intermetallic BaAl (P-1); r²SCAN; unit cell volume 288.7 Å³; number of atoms in the cell 8